Calculated properties

CrP₂O₇ (P2₁, monoclinic) was studied in r2SCAN+U, where its Λ_50 (r2SCAN+U phonon BTE, 300 K) equals 15.5 nm, its four-phonon contribution to the total scattering rate of heat-carrying phonons at 300 K (BTE, r2SCAN+U) equals 20.6 % and its normalised phonon thermal conductivity κ_ph/κ_ph,bulk at grain size d = 50 nm and T = 300 K (r2SCAN+U) equals 69.6 %.